DFT results

Formula & Space group & Method & Result \\
\hline
TaW & No. 123 & DFT (PBEsol) & unit cell volume (2 atoms) 33.86 Å³ \\
GeSSe & No. 156 & DFT-LDA & unit cell volume 60.61 Å³; number of atoms in the cell 3; volume per atom 20.20 Å³ \\